{"formula": "hexagonal Zn3Au2Ba", "sg": "No. 191", "xc": "r2SCAN", "ΔHf [eV atom⁻¹]": -0.41}